First-principles data

Crystal  Space group  Functional  Result
CsPb  Pm-3m  DFT-PBE  conventional cell volume 129.8 Å³; number of atoms in the cell 2
triclinic Ca2GeP4Pt  P1, #1  DFT-r2SCAN  conventional cell volume 1674 Å³; number of formula units Z 10
tetragonal Al2Ge2Sr  I4/mmm, #139  DFT-r2SCAN  conventional cell volume (Z = 2) 223.7 Å³; volume per atom 22.37 Å³
orthorhombic Au3PtSc4  Pmm2, #25  DFT-r2SCAN  conventional cell volume 156.9 Å³; number of formula units Z 1; volume per atom 19.61 Å³
orthorhombic Al3Ca2  Fdd2, #43  DFT-PBEsol  conventional cell volume 952.3 Å³; number of formula units Z 8
orthorhombic K2S2Zn  Ibam, #72  TM  conventional cell volume (20 atoms) 509.1 Å³
GaN  -  DFT-PBEsol  conventional cell volume 45.53 Å³; number of atoms in the cell 4
Li3Sr4H12  Im-3m  DFT-r2SCAN  conventional cell volume 430.2 Å³; number of atoms in the cell 38
trigonal MnPt2Se6  P-31m, #162  DFT-r2SCAN  conventional cell volume 209.5 Å³; number of atoms in the cell 9; volume per atom 23.28 Å³
cubic F6NiRb2  Fm-3m, #225  MACE-MPA-0 (machine-learned potential)  conventional cell volume (36 atoms) 659.5 Å³
scheelite CaO4W  -  r2SCAN+rVV10  conventional cell volume (Z = 4) 306.7 Å³
monoclinic Ag4Ge2HgTe7  Cc, #9  DFT-r2SCAN  conventional cell volume 1776 Å³; number of formula units Z 4; volume per atom 31.71 Å³